Computed values

When Na5LaMo4O16 in I4_1/a is calculated with r2SCAN, the C11 is 82.0 GPa, the C12 is 32.6 GPa, the C13 is 38.2 GPa, the C33 is 80.4 GPa, the C44 is 21.5 GPa and the C66 is 18.5 GPa. When La2Rh3AgAs4 in P-4m2 is calculated with r2SCAN, the shear modulus G is 46.0 GPa, the elastic modulus (E) is 123 GPa, the transverse contraction ratio is 0.34, the D_calc is 8.56 g/cm^3, the bulk modulus (K) is 126 GPa and the elastic anisotropy index Aᵁ is 0.17. We ran PET-OMat-S (machine-learned potential) on Sr4TeSI2 in P2/m and found that its lowest zone-centre optic mode frequency (negative when imaginary) is 49.76 1/cm. We ran r2SCAN+rVV10 on K2TeS3 in P-3 and found that its D_calc is 2.74 g/cm^3, its E_hull (compound itself excluded from the hull) is 28 meV per atom and its cohesive energy Ec is 3.12 eV/atom. When a-(ZrO2)0.758(Ta2O5)0.205(Nb2O5)0.037 is calculated with r2SCAN+rVV10 (remark: a learned potential made the glass; this method failed its lab check; its conductivities tend to be low), the κAF(600 K) is 1.04 W m-1 K-1. When Cl at the F position in RhF3 in R-3c (in the growth regime where the defect forms most readily) is calculated with r2SCAN with HSE06 band edges, the energy of defect formation with the Fermi level at the gap centre is 0.70 eV. When VRu4Ga3 in I4/mmm is calculated with r2SCAN, the modulus of the ruthenium nuclear quadrupole coupling e²Qq/h is 7.42 MHz and the highest pure quadrupole resonance frequency of ruthenium is 2.18 MHz. When BaNiZn11 in C2/m is calculated with r2SCAN, the hyperbolic window width is 0.00 eV and the interband ε2 averaged over 800–2500 nm is 53. When Sr2Pd2Sn in Fdd2 is calculated with r2SCAN, the ΔEf is -0.79 eV/atom. When TiTaNbC3 in P4mm is calculated with PBEsol, the ΔEf is -0.77 eV/atom. When Zr at the La position in BaLaAuSeS2 in Cmcm is calculated with r2SCAN+rVV10 with HSE06 band edges (remark: further charges may be stable), the zero-phonon line energy E_ZPL for capture of a hole by the defect with charge 0 is 1.76 eV, the Franck-Condon shift dFC for capture of a hole by a center of charge 0 is 0.40 eV, the mean phonon energy of the q → q + 1 hole-capture transition with q = 0 is 26 meV, the lower limit on the Huang–Rhys factor for hole capture by a center of charge 0 is 15.6, the classical activation energy for non-radiative capture of a hole by the defect with charge 0 is 1.15 eV and the emission peak energy for radiative hole capture in charge state 0 is 1.36 eV. When PdPt2Sn4 in R-3m is calculated with r2SCAN, the palladium 4d occupation number per atom is 9.3, the barycentre of the filled part of the Pd 4d band referenced to the Fermi energy is -3.35 eV, the platinum 5d occupation number per atom is 9.0, the barycentre of the filled part of the Pt 5d band referenced to the Fermi energy is -3.93 eV, the tin 5s occupation number per atom is 1.5 and the barycentre of the filled part of the Sn 5s band referenced to the Fermi energy is -7.53 eV. When Mg2Ir2AgZn5 in P4/mbm is calculated with r2SCAN, the iridium 5d occupation number per atom is 8.7, the barycentre of the filled part of the Ir 5d band referenced to the Fermi energy is -2.56 eV, the silver 4d occupation number per atom is 9.9, the barycentre of the filled part of the Ag 4d band referenced to the Fermi energy is -5.17 eV, the zinc 3d occupation number per atom is 10 and the barycentre of the filled part of the Zn 3d band referenced to the Fermi energy is -7.56 eV. We ran r2SCAN+rVV10 on CsYGeCl6 in P312 and found that its average Bader volume of Cs is 39.4 Å^3, its average Bader volume of Y is 14.0 Å^3, its average Bader volume of Ge is 16.3 Å^3 and its average Bader volume of Cl is 34.7 Å^3. When Ga on Sb's site next to a vacancy of Sb in zinc-blende GaSb in F-43m is calculated with HSE06 (remark: Ga_Sb–v_Sb(0) may not be converged; Ga_Sb–v_Sb can rearrange into a lower defect), the acceptor level (0/-) above Ev is 0.07 eV and the acceptor level (0/-) below Ec is 0.68 eV. When VCoPt2 in P4/mmm is calculated with r2SCAN, the minimum Co–Pt interatomic distance is 2.69 Å and the minimum V–Pt interatomic distance is 2.69 Å.